Computed values

Task: estimate the Boltzmann equation in r2SCAN+U result for double perovskite La2MnTiO6.
Answer: κ_C/(κ_P + κ_C) at room temperature (r2SCAN+U phonon BTE) 14.00 % and average frequency-normalised phonon broadening at room temperature at the r2SCAN+U level 3.6 %